According to r²SCAN, the (001) surface of Er5Pd2Te (I4/mcm) (remark: on (001), with the saddle 0.55 eV below the gas) has a ΔE‡_diss from H$_2$S(g) (r²SCAN) of 0.00 eV.